DFT results

| Compound | Space group | Theory | Remark | Result |
|---|---|---|---|---|
| monoclinic CsNaMgI₄ | P2₁/m | r²SCAN+rVV10 | - | unit cell volume 588.0 Å³; number of formula units Z 2; volume per atom 42.00 Å³ |
| orthorhombic Fe₃NiB₂ | Fmm2 | GGA-PBEsol | - | unit cell volume (Z = 4) 210.0 Å³ |
| trigonal MgZn₂S₃ | P-3m1 | MACE-MPA-0 (machine-learned potential) | - | unit cell volume (Z = 2) 203.0 Å³ |
| tetragonal Ta₃ZrW₂ | P4/mmm | vdW-DF3-opt1 | - | unit cell volume 106.2 Å³; number of formula units Z 1 |
| Zn8S6TeSe | Pm | PET-OMAD-S (machine-learned potential) | - | unit cell volume 329.8 Å³; number of formula units Z 1 |
| tetragonal Mg₃ZnGe₄As₈ | P-4 | r²SCAN+rVV10 | - | unit cell volume 382.4 Å³; number of formula units Z 1; volume per atom 23.90 Å³ |
| rhombohedral KGdSSe | R3m | r²SCAN | - | unit cell volume (hexagonal axes, Z = 3) 336.2 Å³; volume per atom 28.01 Å³ |
| CaPdPb | Pnma | r²SCAN | - | unit cell volume (Z = 4) 285.7 Å³ |
| bcc V | - | PET-MAD-S 1.6 (machine-learned potential) | - | unit cell volume 26.95 Å³; number of atoms in the cell 2 |
| cubic Zr₃Sn | Pm-3m | GGA-PBEsol | - | unit cell volume (4 atoms) 85.92 Å³; volume per atom 21.48 Å³ |
| orthorhombic Ag₃SbO₄ | C222₁ | r²SCAN+rVV10 | - | unit cell volume 868.5 Å³; number of formula units Z 8 |
| rhombohedral ZrAl₄C₄ | R3m | r²SCAN | - | unit cell volume (hexagonal axes) 318.6 Å³; number of atoms in the cell 27 |
| cubic SnO₂ | Fd-3m | HSE06 | - | unit cell volume (Z = 16) 712.4 Å³ |
| NaSn | I213 | r²SCAN | - | unit cell volume (Z = 8) 420.8 Å³ |
| alpha-MgSO₄ | - | LDA | - | unit cell volume 252.8 Å³; number of formula units Z 4 |
| monoclinic Ni₂Cu₂Zn | C2/m | r²SCAN | - | unit cell volume (10 atoms) 112.6 Å³; volume per atom 11.26 Å³ |
| TaTiAl6 | Cmmm | GGA-PBEsol | - | unit cell volume 249.5 Å³; number of atoms in the cell 16 |
| Cd4Se2STe | Cm | Stillinger-Weber (force field) | - | unit cell volume 454.6 Å³; number of atoms in the cell 16 |
| tetragonal PbTiO3 | P4mm | rev-vdW-DF2 | - | unit cell volume 64.03 Å³; number of atoms in the cell 5 |
| orthorhombic Si₂GeO₆ | C222 | MACE-MPA-0 (machine-learned potential) | - | unit cell volume (18 atoms) 267.0 Å³ |
| orthorhombic W₂TiVO₈ | Cmmm | MACE-MPA-0 (machine-learned potential) | doubtful: it relaxed to a cell whose proportions differ from the given one's by over 8% | unit cell volume (24 atoms) 276.8 Å³; volume per atom 11.53 Å³ |
| trigonal SrSnTeO₆ | P312 | r²SCAN | - | unit cell volume (Z = 1) 131.5 Å³; volume per atom 14.61 Å³ |
| orthorhombic LiPrSn₂ | Cmcm | r²SCAN | - | unit cell volume (Z = 4) 393.4 Å³ |
| tetragonal Zn₄Se₂STe | I-42m | r²SCAN | - | unit cell volume 368.3 Å³; number of formula units Z 2 |
| rhombohedral Cd₂InGa₃O₈ | R-3m | MACE-MPA-0+D3(BJ) (machine-learned potential) | - | unit cell volume (hexagonal axes) 513.6 Å³; number of formula units Z 3 |
| rhombohedral Ca₂BiNbO₆ | R3 | r²SCAN+rVV10 | - | unit cell volume (hexagonal axes) 414.9 Å³; number of formula units Z 3 |
| tetragonal Fe₃Co₄Si | P4/mmm | MACE-MPA-0 (machine-learned potential) | - | unit cell volume (8 atoms) 90.60 Å³ |
| Ba2BiNbO6 | P4/mmm | GGA-PBE | - | unit cell volume 163.6 Å³; number of atoms in the cell 10 |
| orthorhombic La₃ScAu₂ | Ibam | r²SCAN | - | unit cell volume 713.3 Å³; number of atoms in the cell 24 |
| tetragonal GdAsO₄ | I4₁/amd | PET-OMat-S (machine-learned potential) | - | unit cell volume 337.3 Å³; number of atoms in the cell 24 |
| Hf3Co2NiSi3 | P3m1 | BEEF-vdW | - | unit cell volume (9 atoms) 148.2 Å³ |
| hexagonal ordered NiS₀.₅Se₀.₅ | P-6m2 | GGA-PBE | - | unit cell volume (4 atoms) 58.37 Å³; volume per atom 14.59 Å³ |